{"compound": "ZrTaNb2N4", "space_group": "Pmm2", "method": "PBEsol+DMFT", "electronic specific heat coefficient [mJ/(mol K²)]": 6.808}
{"compound": "CoTi4Se8", "space_group": "No. 12", "method": "r²SCAN", "E_hull [meV atom⁻¹]": 0.0, "cohesive energy [eV/atom]": 4.56, "total DOS at the Fermi energy [per eV per atom]": 0.35, "bare Sommerfeld coefficient [mJ/(mol K²)]": 10.7, "mass density [g/cm³]": 5.51}
{"compound": "TlMnNpS4", "space_group": "P21/m", "method": "r²SCAN", "E_hull [meV atom⁻¹]": 99, "cohesive energy [eV/atom]": 4.22, "total DOS at the Fermi energy [per eV per atom]": 0.16, "bare Sommerfeld coefficient [mJ/(mol K²)]": 2.59, "mass density [g/cm³]": 6.07, "ΔEf with SOC [eV/atom]": -1.117}
{"compound": "MgFeCu2N", "space_group": "No. 123", "method": "PBEsol+DMFT", "electronic specific heat coefficient [mJ/(mol K²)]": 30.895}